Calculated properties

Calculations on a statistically disordered mixed crystal of YMg1−xZnx (x = 0.767) [Pm-3m] with DFT (r2SCAN) yield an average yttrium–magnesium nearest-neighbour (NN) separation of 3.22 Å and an average yttrium–zinc nearest-neighbour (NN) separation of 3.11 Å. Calculations on a random alloy of Lu0.25Bi0.75VO4 [I41/a] with DFT (r2SCAN) yield an average lutetium–oxygen nearest-neighbour (NN) separation of 2.35 Å and an average bismuth–oxygen nearest-neighbour (NN) separation of 2.44 Å. Calculations on a statistically disordered mixed crystal of Cu2Ti0.75La0.25In [Fm-3m] with DFT (r2SCAN) yield an average copper–titanium nearest-neighbour (NN) separation of 2.71 Å and an average copper–lanthanum nearest-neighbour (NN) separation of 2.92 Å. With DFT (r2SCAN), we obtain for a random alloy of Cu2Hg0.5Fe0.5SiS4 [Pmn21] an average mercury–sulfur nearest-neighbour (NN) separation of 2.56 Å and an average iron–sulfur nearest-neighbour (NN) separation of 2.35 Å. Calculations on a statistically disordered mixed crystal of CdxZn1−xTe (x = 0.486) [F-43m] with r2SCAN+rVV10 yield an average cadmium–tellurium nearest-neighbour (NN) separation of 2.81 Å and an average zinc–tellurium nearest-neighbour (NN) separation of 2.65 Å. Calculations on a statistically disordered mixed crystal of TixZr1−xS2 (x = 0.487) [P-3m1] with r2SCAN+rVV10 yield an average titanium–sulfur nearest-neighbour (NN) separation of 2.44 Å and an average zirconium–sulfur nearest-neighbour (NN) separation of 2.55 Å. Calculations on a random alloy of ScPd2Sn0.75Al0.25 [Fm-3m] with DFT (r2SCAN) yield an average palladium–tin nearest-neighbour (NN) separation of 2.85 Å and an average palladium–aluminum nearest-neighbour (NN) separation of 2.70 Å. With DFT (r2SCAN), we obtain for a randomly substituted solid solution of CuB(S0.8905Se0.1095)2 [#122] an average boron–sulfur nearest-neighbour (NN) separation of 1.95 Å and an average boron–selenium nearest-neighbour (NN) separation of 2.07 Å. With DFT (r2SCAN), we obtain for a statistically disordered mixed crystal of SrxCa1−xTa2O6 (x = 0.75) [Pnma] an average strontium–oxygen nearest-neighbour (NN) separation of 2.59 Å and an average calcium–oxygen nearest-neighbour (NN) separation of 2.52 Å. Calculations on a statistically disordered mixed crystal of Ni1−xCox (x = 0.508) [Fm-3m] with DFT (r2SCAN) yield a mean nearest-neighbour Ni–Ni distance of 2.46 Å, an average nickel–cobalt nearest-neighbour (NN) separation of 2.47 Å and a mean nearest-neighbour Co–Co distance of 2.46 Å.